{"formula": "Cm InGa₃N₄(010) [wurtzite (11-20)] contacted by Fm3̄m Al(110)", "xc": "r²SCAN+rVV10 with HSE06 band edges", "remark": "this method failed a lab check: a barrier's change between two metals on one substrate", "n-type Schottky barrier height [eV]": 0.18, "p-type Schottky barrier height [eV]": 2.00}